DFT results

Task: estimate the HSE06 result for tetragonal Ca₂OPo in P4/nmm, no. 129.
Answer: volume per atom 23.9 A^3/atom

Task: estimate the r2SCAN result for D03 Fe3Co in Fm-3m.
Answer: bulk modulus B0 202 GPa